Computed values

With DFT (PBEsol), we obtain for Ca6Ir6AlGa2 (space group Immm) a unit cell volume of 598.8 Å³ and a number of atoms in the cell of 30. Calculations on AtO6RbSr2 (space group R-3, rhombohedral) with HSE06 hybrid DFT yield a volume of the conventional unit cell (hexagonal axes, 30 atoms) of 531.1 Å³. With r2SCAN meta-GGA, we obtain for TaTi5 (space group P-62m, hexagonal) a conventional cell volume (6 atoms) of 104.9 Å³. Calculations on B3Mn2 (space group Cmcm, orthorhombic) with r2SCAN meta-GGA yield a unit cell volume (Z = 4) of 163.8 Å³ and a volume per atom of 8.190 Å³. Calculations on Ni2O5Zr (space group Cmcm, orthorhombic) with r2SCAN+U yield a cell volume V of 370.9 Å³ and a number of atoms in the cell of 32. Calculations on rocksalt PbTe with DFT-LDA yield a conventional cell volume (8 atoms) of 258.9 Å³. Calculations on famatinite Cu3SbS4 (space group I-42m) with r2SCAN meta-GGA yield a unit cell volume (16 atoms) of 309.9 Å³ and a volume per atom of 19.37 Å³. With r2SCAN+D3(BJ), we obtain for HfPtS4 (space group P2/m, monoclinic) a unit-cell volume (Z = 1) of 123.5 Å³ and a volume per atom of 20.58 Å³. With PET-MAD-S 1.6 (machine-learned potential), we obtain for AlN2W (space group R-3m, rhombohedral) a cell volume (hexagonal axes) of 109.1 Å³ and a number of atoms in the cell of 12. Calculations on Fe2Ni6Pd (space group C2/m, monoclinic) with MACE-MPA-0 (machine-learned potential) yield a volume of the unit cell of 211.0 Å³ and a number of formula units Z of 2. Calculations on Os2P2Sr (space group I4/mmm, tetragonal) with r2SCAN+rVV10 yield a unit cell volume (Z = 2) of 184.1 Å³. Calculations on MgInZrN3 (space group P2/c) with r2SCAN meta-GGA yield a cell volume V of 851.8 Å³ and a number of formula units Z of 12. With r2SCAN meta-GGA, we obtain for AcO9Os2Tl3 (space group P-3m1, trigonal) a cell volume of 223.7 Å³ and a number of atoms in the cell of 15. With r2SCAN+rVV10, we obtain for Sr4SiAs4 (space group P-43n) a unit cell volume of 2055 Å³ and a number of formula units Z of 8. Calculations on Al2B2BaO7 (space group R32, rhombohedral) with r2SCAN meta-GGA yield a unit-cell volume (hexagonal axes, Z = 3) of 535.7 Å³. With r2SCAN meta-GGA, we obtain for HgMg2Pb (space group Fm-3m, cubic) a unit cell volume (16 atoms) of 367.4 Å³. Calculations on InGaTe2S (space group Cm) with r2SCAN+rVV10 yield a conventional cell volume (20 atoms) of 576.8 Å³. Calculations on CaK2Mn4NaO16SrY3 (space group P21/m, monoclinic) with r2SCAN meta-GGA yield a volume of the conventional unit cell of 685.4 Å³, a number of formula units Z of 2 and a volume per atom of 12.24 Å³. With rev-vdW-DF2, we obtain for I8SnSr3 (space group P3m1, trigonal) a cell volume V of 528.3 Å³ and a number of atoms in the cell of 12. With LAK, we obtain for scheelite F4LiY a unit cell volume (24 atoms) of 288.5 Å³ and a volume per atom of 12.02 Å³. With DFT-LDA, we obtain for Ca2H6Ru (space group Fm-3m, cubic) a cell volume V of 348.6 Å³ and a number of formula units Z of 4. Calculations on AsCsKMg2Sb (space group Imm2, orthorhombic) with r2SCAN meta-GGA yield a unit cell volume of 781.6 Å³, a number of atoms in the cell of 24 and a volume per atom of 32.56 Å³. Calculations on MgCd5S3Se3 (space group P3m1) with r2SCAN meta-GGA yield a unit-cell volume of 319.8 Å³, a number of formula units Z of 1 and a volume per atom of 26.65 Å³. With r2SCAN+rVV10, we obtain for CuInSiSe4 (space group I-4) a volume of the conventional unit cell (14 atoms) of 344.7 Å³. Calculations on Cs2Hg2I4Sn (space group I4/mmm, tetragonal) with r2SCAN+rVV10 yield a cell volume of 729.7 Å³ and a number of formula units Z of 2. With r2SCAN meta-GGA, we obtain for Al4CaNa (space group F-43m, cubic) a cell volume V of 500.2 Å³ and a number of formula units Z of 4. Calculations on Pd3Te4 (space group P-3m1) with r2SCAN meta-GGA yield a volume of the unit cell (Z = 1) of 161.4 Å³ and a volume per atom of 23.06 Å³. With r2SCAN meta-GGA, we obtain for C4Nb2Ti3 (space group C2/m, monoclinic) a volume of the unit cell (18 atoms) of 209.7 Å³. With r2SCAN+rVV10, we obtain for La5Sb3 (space group P63/mcm) a cell volume V (16 atoms) of 522.9 Å³ and a volume per atom of 32.68 Å³. With r2SCAN meta-GGA, we obtain for HfTaRu2 (space group Fm-3m) a cell volume of 259.7 Å³ and a number of atoms in the cell of 16. With r2SCAN+D4, we obtain for InAl2As3 (space group Cc) a unit cell volume of 583.2 Å³ and a number of atoms in the cell of 24. With r2SCAN+rVV10, we obtain for cubic perovskite Br3PbRb a cell volume V (Z = 1) of 202.2 Å³.